Calculated properties

Crystal	Symmetry	System	Functional	Remark	Result
Zr20.6Al13.1Ti1.8O64.5 glass	-	-	r2SCAN+rVV10	a learned potential made the glass	high-frequency relative permittivity (ε_∞) 4.12; static relative permittivity 20.5
Sc3Sn7	Cmmm, No. 65	-	DFT-r2SCAN	-	volume-normalised absorption cross-section of a small spherical particle in water over 400–700 nm 11 μm²/μm³; volume-normalised absorption cross-section of a small spherical particle in water over 700–1350 nm 3.1 μm²/μm³
monoclinic fergusonite-type HoNbO4	-	at 600 K	DFT-r2SCAN	-	κ_lat 2.8 W m⁻¹ K⁻¹; lattice thermal conductivity without isotope scattering 2.8 W m⁻¹ K⁻¹; κ_lat (grain size 100 nm) 2.4 W m⁻¹ K⁻¹; lattice thermal diffusivity α_L 0.87 mm²/s; volumetric heat capacity at constant volume 3.15 MJ/(m³ K); anharmonic linewidth/frequency (heat-capacity-weighted, %) 5.1
In4NP2As	R3m, No. 160	-	DFT-PBEsol	-	DOS near E_F (about ±0.2 eV) 0.085 states/eV per atom; Voigt–Reuss–Hill shear modulus 27.94 GPa; Young's modulus (Voigt–Reuss–Hill average) 73.98 GPa; C11 107.9 GPa; C12 49.38 GPa; C13 45.48 GPa
TiNbS4	P2/m, No. 10	-	r2SCAN+rVV10	-	main component V_zz of the EFG tensor at Ti -2.95 ×10²¹ V/m²; (V_xx − V_yy)/V_zz at the Ti site 0.24; absolute value of the nuclear quadrupole coupling constant of titanium 17.6 MHz; max. NQR freq. (Ti) 3.75 MHz; main component V_zz of the EFG tensor at Nb -5.75 ×10²¹ V/m²; (V_xx − V_yy)/V_zz at the Nb site 0.18
Rh5Sn	Cmmm, No. 65	-	DFT-HSE06	-	lowest ω_opt(Γ) (< 0 if imaginary) 124.6 1/cm
inverse spinel NiMn2O4	Imma, No. 74	at 600 K	r2SCAN+U	-	heat-carrier mean free path (median) 33 nm; thermal-conductivity-weighted median phonon group velocity 3.5 km/s; median heat-carrier lifetime 8.4 ps
amorphous In47Ga37Zn16 oxide	-	-	r2SCAN with HSE06's shift	a learned potential made the glass	refractive index at 633 nm 2.044
HfAuZnIn	F-43m, No. 216	-	DFT-PBEsol	without LO-TO splitting	highest-frequency Γ mode without LO–TO splitting 148 1/cm
ZrSe2	R-3m, No. 166	-	r2SCAN+rVV10 shifted to the HSE06 gap	-	long-wavelength limit of the optical refractive index n_∞ 3.14; high-frequency dielectric constant ε_∞ 9.88; refractive index at 589 nm 4.21; long-wavelength refractive-index anisotropy 0.595; birefringence Δn at 589 nm 1.123; optical absorption edge at 1 μm⁻¹ (direct transitions only) 1.82 eV
C2H6CsNO4S2	P2_1/c, No. 14	-	r2SCAN+rVV10	-	NN C–H separation 1.09 Å; NN O–S separation 1.45 Å; NN N–S separation 1.60 Å; NN Cs–O separation 2.98 Å
Ca3Au2	P-3m1	-	PET-MAD-S 1.6 (machine-learned potential)	-	lowest ω_opt(Γ) (< 0 if imaginary) 56.61 1/cm
laurionite-type Sr(OH)I	-	-	DFT-r2SCAN	-	energy above hull (E_hull) 0.0 meV/atom; atomization energy per atom 4.10 eV/atom; D_calc 4.30 g/cm^3; formation energy per atom including spin-orbit coupling -2.033 eV/atom
C8H8Br2	P2_1/c, No. 14	-	r2SCAN+rVV10	-	C-projected mean phonon frequency 824 1/cm; H-projected mean phonon frequency 1630 1/cm; Br-projected mean phonon frequency 119 1/cm
HgInPSe	R3m, No. 160	electron transport	HSE06 + spin-orbit coupling	-	largest ratio of power factor to scattering time at room temperature 0.87 ×10¹⁰ W/(m K² s); largest ratio of power factor to scattering time at 600 K 2.4 ×10¹⁰ W/(m K² s); largest ratio of power factor to scattering time at 900 K 4.5 ×10¹⁰ W/(m K² s)
KMnInF6	P-31c, No. 163	-	r2SCAN+U	-	average K Bader charge 0.92 e; average Mn Bader charge 1.65 e; average In Bader charge 2.18 e; average F Bader charge -0.79 e
Sr4Fe3InO12	Im-3m, No. 229	-	r2SCAN+U	-	modulus of rigidity 92.5 GPa; modulus of elasticity 231 GPa; Poisson ratio (ν) 0.25; D_calc 5.73 g/cm^3; bulk modulus under hydrostatic loading 155 GPa; universal elastic anisotropy index 0.00
CaO2	C2/c, No. 15	interstitial hydrogen atom (H_i), in equilibrium with the phases into which the crystal would decompose	r2SCAN with HSE06 band edges	further charges may be stable	formation energy at the VBM for charge state +1 1.22 eV; formation energy at the VBM for charge state 0 1.08 eV; formation energy at the VBM for charge state -1 2.67 eV
CaMgV4O10	Amm2, No. 38	-	DFT-r2SCAN	doubtful	hole eff. mass (directional harmonic avg.) 7.774 m_e
La/ZnO(000-1)	-	-	DFT-r2SCAN	-	interfacial energy -9.67 J m⁻²
BaCr4Sb2O12	I4/m	-	r2SCAN+U	elastically unstable	elastic modulus c16 -32.8 GPa
BaMg2N2	P-3m1	-	DFT-r2SCAN	-	Ba 5p orbital occupancy per atom 5.9; band center ε_5p − E_VBM of occupied Ba states -12.36 eV; N 2p orbital occupancy per atom 5.0; band center ε_2p − E_VBM of occupied N states -1.20 eV
Y2Au6Si3	P-62m	-	DFT-r2SCAN	-	calculated bandgap 0.00 eV
In2HfI2Br4	C2/m, No. 12	-	r2SCAN+rVV10 shifted to the HSE06 gap	-	refractive index for 589 nm light polarised parallel to the b-axis 2.43; n(589 nm) nearly ⊥ bc 2.43; refractive index at 3° from [001] at a wavelength of 589 nm 2.46